* tetragonal CeCrN₂H (P4/mmm): r2SCAN shortest Cr–H bond length 1.69 Å, shortest Cr–N bond length 1.95 Å, shortest Ce–N bond length 2.58 Å
* cubic Ti₃Ta₃N (Fd3̄m): r2SCAN shortest Ti–N bond length 2.23 Å, first-neighbor distance r(Ta–Ta) 2.65 Å